When ZrTe2 (P-3m1) is calculated with DFT-LDA, the cell volume V is 83.06 Å³ and the number of atoms in the cell is 3. When Sr3PtO4 (I4/mmm) is calculated with HSE06 hybrid DFT, the volume of the unit cell is 252.4 Å³, the number of formula units Z is 2 and the volume per atom is 15.77 Å³. We ran DFT (PBEsol) on CoMnCTe (Pmn2₁, no. 31) and found that its volume of the conventional unit cell is 108.7 Å³ and its number of atoms in the cell is 8. We ran MACE-MPA-0 (machine-learned potential) on CsAuSe (Cmcm) and found that its unit cell volume is 465.8 Å³ and its number of formula units Z is 4. When In5AlP3Sb3 (P3m1) is calculated with AM05, the unit cell volume is 348.9 Å³ and the number of atoms in the cell is 12. When PtAg2Sn4 (C2/m) is calculated with r2SCAN meta-GGA, the volume of the conventional unit cell (14 atoms) is 315.8 Å³. When Sr2Nb2O5N (P4/nbm) is calculated with r2SCAN meta-GGA, the unit cell volume (20 atoms) is 260.8 Å³. When Hf₃Pd₄Si₄ (Immm, no. 71) is calculated with r2SCAN meta-GGA, the unit cell volume (22 atoms) is 348.9 Å³. When PbZnSeTe (R3m) is calculated with PET-OMat-S (machine-learned potential), the unit cell volume (hexagonal axes) is 351.0 Å³, the number of atoms in the cell is 12 and the volume per atom is 29.25 Å³. We ran r2SCAN meta-GGA on CaMg₄ZnN₄ (P-31m, no. 162) and found that its unit-cell volume is 392.1 Å³, its number of formula units Z is 3 and its volume per atom is 13.07 Å³. We ran DFT (PBEsol) on Al₄N₂PAs (P3m1, no. 156) and found that its unit cell volume (8 atoms) is 123.5 Å³. When ScCoSn (Cmcm) is calculated with r2SCAN meta-GGA, the cell volume (Z = 4) is 214.8 Å³ and the volume per atom is 17.90 Å³. We ran r2SCAN meta-GGA on WTa2Si2C5 (R3m) and found that its cell volume (hexagonal axes) is 370.7 Å³ and its number of atoms in the cell is 30. When YBi₂O₄Cl (P4/mmm, no. 123) is calculated with DFT (PBE), the unit-cell volume (Z = 1) is 137.8 Å³. We ran r2SCAN meta-GGA on CuAl2-type Zr₂Ni and found that its volume of the unit cell (Z = 4) is 219.6 Å³. We ran DFT (PBE) on InAlN₂ (P3m1, no. 156) and found that its volume of the unit cell (4 atoms) is 53.03 Å³.